First-principles data

With r²SCAN, we obtain for PdAg4Sn (C2/m) an unscreened plasma frequency of 6.19 eV, an rms Fermi velocity ⟨v_F²⟩^(1/2) of 9.18 ×10⁵ m/s, a product of resistivity and mean free path of 12.3 ×10⁻¹⁶ Ω m², a minimum unscreened plasma frequency of 5.97 eV, a largest principal plasma frequency of 6.37 eV and a product of resistivity and electron mean free path along the most favourable axis of 11.9 ×10⁻¹⁶ Ω m².
Calculations on Hf2Co2Ni5 (C2/m) with r²SCAN yield an unscreened plasma frequency of 2.54 eV, an rms Fermi velocity ⟨v_F²⟩^(1/2) of 2.20 ×10⁵ m/s, a product of resistivity and mean free path of 17.9 ×10⁻¹⁶ Ω m², a minimum unscreened plasma frequency of 2.28 eV, a largest principal plasma frequency of 2.93 eV and a product of resistivity and electron mean free path along the most favourable axis of 13.8 ×10⁻¹⁶ Ω m².